We ran DFT-HSE06 on the complex formed by P replacing Si and a vacant O site (PSi–VO) in alpha-quartz silica (remark: P_Si–v_O(+3) may not be converged) and found that its defect magnetic moment μ in the q = +3 state is 0 μB.
When the complex formed by Hf replacing In and Sn replacing In (HfIn–SnIn) in c-indium oxide is calculated with DFT-HSE06, the defect magnetic moment μ in the q = +2 state is 0 μB.